Simulation summary

Q: What does HISS give for AlScYZn (space group F-43m, #216)?
A: The elastic constant C44 is 82.08 GPa, the Poisson's ratio (Hill average) is 0.217, the longitudinal speed of sound in a polycrystal is 5.644 km/s, the transverse speed of sound in a polycrystal is 3.393 km/s and the elastic Debye temperature is 404.5 K.

Task: estimate the r2SCAN+rVV10 result for C₁₃H₁₀Br₂FNO (space group P-1, #2).
Answer: mean electron mass 3.00 electron masses

Q: What does r2SCAN + SOC give for ZnHgTe₂ (space group Pmn2₁, #31) (remark: The undoped crystal's own electrons and holes change the coefficient by 10 μV/K or more up to 10¹⁸ per cm³ at 600 K and up to 10¹⁹ at 900 K, and the second set's often at heavier doping and lower temperature too. Those values, of which some even have their sign reversed, hang on the gap, and on giving electrons and holes the same relaxation time. r2SCAN usually makes a gap too narrow. HSE06 gives these bands a gap of 0.69 eV)?
A: The undoped conductivity over relaxation time (c, 600 K) is 0.10 ×10¹⁸ per Ω m s and the undoped conductivity over relaxation time (c, 900 K) is 0.47 ×10¹⁸ per Ω m s.

Task: estimate the DFT-r2SCAN result for Cr₃Mo (space group Fm-3m, #225).
Answer: states at the Fermi level per eV per atom of its element (Mo 4d) 0.17 and states at the Fermi level per eV per atom of its element (Cr 3d) 0.16